First-principles data

| Formula | Symmetry | System | Method | Result |
|---|---|---|---|---|
| Nb18Ga11Sn | C2 | - | r²SCAN | mean atomic volume 17 Å^3/atom |
| La2Cu4AuSi3 | No. 115 | - | r²SCAN | mean net atomic charge of La from Bader analysis 1.56 e; mean net atomic charge of Cu from Bader analysis -0.29 e; mean net atomic charge of Au from Bader analysis -0.75 e; mean net atomic charge of Si from Bader analysis -0.41 e |
| BaLa2Nb2O9 | No. 139 | +1% [100] uniaxial strain | HSE06 | calculated E_g^dir 3.178 eV; strain energy 1.100 meV per atom; longitudinal stress in uniaxial tension (+) or compression (−) 2.626 GPa |
| EuAuIn | No. 62 | - | r²SCAN | bulk elastic modulus 63 GPa |